DFT results

Ge4Li4Y3 (space group Immm); r²SCAN; cell volume (22 atoms) 412.5 Å³
Au2InSn7 (space group P1); HISS; cell volume (Z = 1) 248.7 Å³
Ge2Ni2Sm (space group I4/mmm); GGA-PBEsol; cell volume 162.7 Å³; number of atoms in the cell 10
BaSiO3 (space group Pnma); r2SCAN+rVV10; cell volume 289.8 Å³; number of atoms in the cell 20
zinc blende CdS; GGA-PBE; cell volume (Z = 4) 207.1 Å³; volume per atom 25.88 Å³
Rh7Sn3 (space group C2/m); GGA-PBEsol; cell volume (Z = 2) 306.6 Å³
CoIr8Rh2 (space group C2/m); MACE-MPA-0 (machine-learned potential); cell volume (22 atoms) 309.8 Å³; volume per atom 14.08 Å³
Br3InPb (space group P21/m); r2SCAN+rVV10; cell volume (Z = 2) 351.8 Å³
AgCuLa2 (space group Amm2); SG4; cell volume 204.9 Å³; number of formula units Z 2
Sb4Sc7Zr (space group I-42m); HSE; cell volume 553.3 Å³; number of formula units Z 2
CdTe2Zn (space group Pmm2); bond-order (force field); cell volume 367.3 Å³; number of formula units Z 3
AuPd (space group C2/m); PET-MAD-S 1.6 (machine-learned potential); cell volume (8 atoms) 130.4 Å³
Ba4O5Y2 (space group P4/mmm); r2SCAN+rVV10; cell volume (11 atoms) 299.3 Å³
Ga2IrSc5 (space group I4/mmm); r²SCAN; cell volume 305.2 Å³; number of formula units Z 2
Fe4Mn (space group C2/m); GGA-PBEsol; cell volume (Z = 2) 109.2 Å³; volume per atom 10.92 Å³
CuO3Sr2 (space group Immm); LDA; cell volume 165.9 Å³; number of formula units Z 2
ordered PbSe0.5Te0.5 (space group Pmc21); GGA-PBEsol; cell volume 249.6 Å³; number of atoms in the cell 8
BaSrMgGa2P4 (space group Cm); SevenNet-l3i5 (machine-learned potential); cell volume (Z = 2) 419.5 Å³
Sc3Zr6C8 (space group R3); r²SCAN; cell volume (hexagonal axes) 710.4 Å³; number of formula units Z 3
CoB2PbO6 (space group R-3); r²SCAN; cell volume (hexagonal axes) 305.2 Å³; number of atoms in the cell 30
In2SSn (space group I-42d); r2SCAN+rVV10; cell volume 488.5 Å³; number of atoms in the cell 16
YInGaAlSb4 (space group Pm); LDA; cell volume 257.1 Å³; number of atoms in the cell 8; volume per atom 32.14 Å³
N2WZr (space group P-3m1); GGA-PBE; cell volume (Z = 1) 44.81 Å³
NbSnZn6 (space group P4/mmm); r²SCAN; cell volume (8 atoms) 130.0 Å³